Computed values

Ba1 Cr2 Mg1 O8 (space group P-3m1) by DFT-r2SCAN -> number of electrons in occupied 5p states per Ba atom 5.9, normalized first moment of the occupied Ba 5p projected density of states about the VBM -10.32 eV, number of electrons in occupied 3d states per Cr atom 3.9, normalized first moment of the occupied Cr 3d projected density of states about the VBM -3.79 eV, number of electrons in occupied 2p states per O atom 4.8, normalized first moment of the occupied O 2p projected density of states about the VBM -2.23 eV
Al1 Cr1 O6 Y2 (space group P2₁/c) by r2SCAN+U -> minimum Al–O interatomic distance 1.90 Å, minimum Cr–O interatomic distance 1.98 Å, minimum Y–O interatomic distance 2.24 Å
Cs2RbMn2Cl7 (space group I4/mmm) by r2SCAN+U+rVV10 -> DOS effective mass m_d* of the conduction band 3.4 m_e, conduction-band effective DOS at 300 K 1.6e+20 cm⁻³, energy separation to the next conduction band of the same spin 0.00 eV, effective mass (holes) 7.2 m_e, density of states effective mass of holes 8.5 m_e, effective valence band density of states (300 K) 6.2e+20 cm⁻³
Cs2 Hf1 Se3 (space group Cmcm) by r2SCAN+rVV10 -> magnitude of the Hf quadrupole coupling constant 686 MHz, highest-frequency Hf NQR line 136 MHz
Cr1 F3 In1 (space group P-1) by r2SCAN+U+rVV10 shifted to the HSE06 gap -> refractive index extrapolated to infinite wavelength 2.53, electronic dielectric constant 6.38, optical birefringence (λ → ∞) 1.510, direct absorption edge (α = 1 μm⁻¹) 2.11 eV, theoretical energy difference ΔE (absorption onset minus band gap) 0.40 eV, direct absorption edge (α = 10 μm⁻¹) 2.11 eV
YNiGa3Al (space group Cmcm) by DFT-r2SCAN -> yttrium 4d density of states at the Fermi energy per eV per yttrium atom 0.49, nickel 3d density of states at the Fermi energy per eV per nickel atom 0.30, gallium 4s density of states at the Fermi energy per eV per gallium atom 0.043, gallium 4p density of states at the Fermi energy per eV per gallium atom 0.19, aluminum 3p density of states at the Fermi energy per eV per aluminum atom 0.23
Mo1 Nb1 S6 V1 (space group Cm), (001) plane strained biaxially by +2% by DFT-r2SCAN -> theoretical energy gap 0.00 eV
FrHgCmSe₃ (space group Cmcm) by r2SCAN+rVV10 -> splitting between the top valence band and the next same-spin band 0.01 eV
Al2 Ga1 Se6 Sn1 (space group C2/c) by r2SCAN+rVV10 -> magnitude of m_s(Sn) with SOC 0.16 Bohr magnetons
Cr1 La1 O6 Ru1 (space group P-1) by r2SCAN+U -> C45 1.5 GPa, C46 23.3 GPa, C56 -0.4 GPa
La1 O8 P2 Rb3 (space group P-3m1) by DFT-HSE06 -> theoretical energy gap 6.33 eV
Pt1 Rh3 V12 (space group Pmmm) by DFT-r2SCAN -> average Bader charge of V 0.70 e, average Bader charge of Rh -2.02 e, average Bader charge of Pt -2.33 e
Cl8 Cu2 K1 Te1 (space group P-1) by r2SCAN+U+rVV10 -> magnitude of m_s(Cu) with SOC 0.31 Bohr magnetons
aluminium trifluoride (space group Im-3) by DFT-r2SCAN -> C11 184 GPa, C12 -10.2 GPa, C44 57.1 GPa
SnBiSe3 (space group R-3) by BEEF-vdW -> lowest zone-center optical phonon frequency (negative if imaginary) 26.69 cm^-1
As1 Mg1 P1 Sn1 (110) (space group Cc), terminated by a half-occupied layer of As, with Mg beneath and, on the other side, terminated by a half-occupied layer of As, with Mg, As and Sn beneath by r2SCAN+rVV10 -> mean specific surface energy 0.89 J m⁻², lowest empty surface level below the bottom of the conduction band 0.34 eV, mean direction-averaged surface stress (tensile positive) 2.0 N/m
hemimorphite (Zn₄Si₂O₇(OH)₂·H₂O) by DFT-r2SCAN -> C11 116 GPa, C12 87.0 GPa, C13 56.6 GPa, C22 150 GPa, C23 57.7 GPa, C33 119 GPa
iodotrifluoromethane (space group Cmce) by r2SCAN + spin-orbit coupling -> r2SCAN gap with SOC 3.54 eV
In5GaBi (space group P4/mmm) by DFT-r2SCAN -> magnitude of the Bi quadrupole coupling constant 15.6 MHz, highest-frequency Bi NQR line 2.59 MHz
In2AlP3 (space group Cmc21), (110) surface, 11.9 Å film by vdW-DF3-opt1 -> valence band maximum below the vacuum level 5.53 eV
Co1 Cu1 Sn2 (space group P-3m1) by vdW-DF -> mean atomic volume 19.4 Å3/atom
chalcopyrite ZnSnN2 (space group I-42d), N vacancy by DFT-HSE06 -> (0/+) thermodynamic transition level above the valence band edge 1.17 eV, (0/+) thermodynamic transition level below the conduction band edge 0.00 eV
CsK2Ag3P2 (space group R-3m) by r2SCAN+rVV10 -> V_zz at the Cs nucleus -4.33 ×10²¹ V/m², quadrupole asymmetry parameter for cesium 0.00, magnitude of the Cs quadrupole coupling constant 0.359 MHz, highest-frequency Cs NQR line 0.077 MHz, V_zz at the K nucleus 0.36 ×10²¹ V/m², quadrupole asymmetry parameter for potassium 0.00
Ge3AsP2 (space group C2/m) by rev-vdW-DF2 -> theoretical smallest valence-to-conduction band separation at the same k-point 0.50 eV